At the r²SCAN+SOC level, electron carriers in magnesium mercury sulfide MgHg₄S₅ (I4̄m2, no. 119) (remark: The undoped crystal's own electrons and holes change the coefficient by 10 μV/K or more up to 10¹⁸ per cm³ at 600 K and up to 10¹⁸ at 900 K, and the second set's often at heavier doping and lower temperature too. Those values hang on the gap, and on giving electrons and holes the same relaxation time. r2SCAN usually makes a gap too narrow) shows a highest power factor over relaxation time (300 K) of 1.0 ×10¹⁰ W/(m K² s), a highest power factor over relaxation time (600 K) of 2.9 ×10¹⁰ W/(m K² s) and a highest power factor over relaxation time (900 K) of 5.2 ×10¹⁰ W/(m K² s).